crystal & space group & method & result \\
\hline
Sr₄MgHf₃O₁₀ & #119 & DFT-PBEsol & cell volume V (36 atoms) 595.2 Å³ \\
Rh₄B₃ & #166 & DFT-r2SCAN & cell volume V (hexagonal axes) 229.3 Å³; number of atoms in the cell 21 \\
AgCuNiBi & #216 & DFT (LDA) & cell volume V 254.0 Å³; number of formula units Z 4; volume per atom 15.87 Å³ \\
TaTiN₂ & #189 & DFT (LDA) & cell volume V 118.9 Å³; number of atoms in the cell 12 \\